* SnSrGeO5 in C2/c: an optimally tuned hybrid (PBE-based, with a spin-orbit correction) calculated excess of the least direct gap over the band gap, by the optimally tuned hybrid 0.08 eV
* InYN2 in R-3m, temperature: 600, bands: hse06, carriers: holes, doping: 19: AMSET without the carriers' screening of phonons (r2SCAN's bands fitted to HSE06's, with spin-orbit coupling) Seebeck coefficient with 10¹⁹ holes per cm³ at 600 K by AMSET 480 μV/K, peak power factor with holes at 600 K by AMSET 28.9 μW/(cm K²), peak power factor with holes at 600 K by AMSET along the best axis 33.8 μW/(cm K²), ratio of the best axis's peak power factor with holes at 600 K by AMSET to the worst axis's at that doping 1.7, peak figure of merit with holes at 600 K for an assumed lattice 0.87
* FeMnTi2 in P4/mmm: r²SCAN mean interband ε2 from 800 to 2500 nm 30
* (110)-oriented monoclinic wolframite scandium niobate surface, 7.3 Å film: r²SCAN surface energy 1.43 J/m2
* YMg4Au2 in P42/mnm: r²SCAN plasma frequency 4.54 eV, rms Fermi velocity 5.42 ×10⁵ m/s, resistivity times mean free path 14.2 ×10⁻¹⁶ Ω m², lowest plasma frequency 3.93 eV, highest plasma frequency 5.56 eV, resistivity times mean free path along best axis 10.5 ×10⁻¹⁶ Ω m²
* Zn2Si2AsP3 in C2: r²SCAN shear modulus 57 GPa, Young's modulus 141 GPa
* W2CrTaC3 in R3m, at 9 GPa: r²SCAN density of states within about 0.2 eV of the Fermi level 0.496 states/eV per atom
* BaSrSeTe in R3m: r²SCAN mean electron effective mass 0.39 m_e
* Mo3Pd2N in P4132: r²SCAN plasma frequency 1.48 eV, rms Fermi velocity 2.18 ×10⁵ m/s, resistivity times mean free path 52.6 ×10⁻¹⁶ Ω m²
* Pd3Si4 in C2/m, +3% biaxial strain in the (100) plane, other dimensions held: r²SCAN (remark: doubtful) energy relative to the unstrained cell 29.55 meV/atom
* Au4S in P-43m: r2SCAN+rVV10 net magnetic moment 0.00 μB/atom
* Ni2BiSmO6 in R3: r2SCAN+U mean Bader charge (Sm) 2.23 e, mean Bader charge (Bi) 2.50 e, mean Bader charge (Ni) 1.31 e, mean Bader charge (O) -1.23 e
* Co2Mn3CrP6O24 in P1: r2SCAN+U electron mass (at 4° from [101]) 0.79 m_e, electron mass (at 3° from [10−1]) 0.98 m_e
* NdCrO3 in Pnma: r2SCAN+U rms displacement along one axis at 298 K (Nd) 0.065 Å, rms displacement along one axis at 298 K (Cr) 0.053 Å, rms displacement along one axis at 298 K (O) 0.073 Å
* Sr2P2O7 (strontium pyrophosphate) in C2/m: r²SCAN mean electron effective mass 0.52 m_e
* PdCoSc3 in Fmmm: r²SCAN mean interband ε2 from 800 to 2500 nm 36
* C14H8AuFeN7 in C2/m: r2SCAN+rVV10 energy above hull 211 meV/atom, cohesive energy 5.39 eV/atom, density 2.51 g/cm³, formation energy with spin-orbit coupling 0.060 eV/atom
* Fd-3m MgCu2(100) on Fm-3m CaO(100): r2SCAN+rVV10 shortest distance across 2.03 Å, interface dipole 1.94 eV
* Sn2CdPb2S5 in R-3m: WC volume 24.1 Å³/atom
* NdTe2Se in Cmcm: r2SCAN+rVV10 width of hyperbolic range 2.03 eV, mean interband ε2 from 800 to 2500 nm 9.6
* OsGe2 (osmium digermanide) in C2/m: HSE06 + SOC undoped Seebeck coefficient with scattering by density of states (300 K) 256 μV/K, undoped Seebeck coefficient with scattering by density of states (600 K) 96 μV/K, undoped Seebeck coefficient with scattering by density of states (900 K) 63 μV/K
* Cu2YLiP2 in P-3m1: r²SCAN volume 15.0 Å³/atom
* Hf2ZrIr6Pt3 in C2/m, -0.75% biaxial strain in the (001) plane: GGA-PBEsol density of states within about 0.4 eV of the Fermi level 0.500 states/eV per atom, energy relative to the unstrained cell 3.541 meV/atom, mean in-plane stress, positive in tension -5.041 GPa
* Ga3Pd4Y in P63/mmc: r²SCAN density 9.08 g/cm³, energy above competing phases 39 meV/atom, cohesive energy 4.40 eV/atom, states at Fermi level 0.45 per eV per atom
* AlTeO3F in P21/c: r²SCAN electron mass (at 14° from [10−1]) 1.2 m_e, electron mass (at 32° from [101]) 2.7 m_e, electron mass (along b) 2.8 m_e
* GaPd2LaGe in P4/nmm: r²SCAN interband ε2 (0.5 eV) 80, interband ε2 (0.75 eV) 39, interband ε2 (1 eV) 21, interband ε2 (1.25 eV) 17, interband ε2 (1.5 eV) 14, interband ε2 (2 eV) 12
* ScBa2O4 in I4/mmm: LDA calculated band gap 0.00 eV
* LaAu2GaGe in P4/nmm: r²SCAN reflectance (450 nm) 50 %, reflectance (550 nm) 52 %, reflectance (633 nm) 51 %, reflectance (650 nm) 51 %
* Cu3RuMg4 in P4/mmm: GGA-PBEsol elastic constant C33 122.3 GPa, elastic constant C44 72.59 GPa, Poisson's ratio (Hill average) 0.308, longitudinal speed of sound in a polycrystal 5.107 km/s, transverse speed of sound in a polycrystal 2.689 km/s, elastic Debye temperature 363.9 K
* TiAgLaO4 in P4/nmm: r²SCAN electronic permittivity 5.27, ionic permittivity 25.8, refractive index 2.30, birefringence 0.033, reflectance below the gap 0.155, electronic polarisability 13.1 Å³ per formula unit
* MoMg3P4 in Pmn21, +1% uniaxial strain along [100]: HSE06 lowest optical phonon at the zone centre (negative if imaginary) 60.05 cm⁻¹
* CdAu2Mg3Li2 in P-4m2: r²SCAN field gradient Vzz (Cd) 0.45 ×10²¹ V/m², field gradient's asymmetry (Cd) 0.00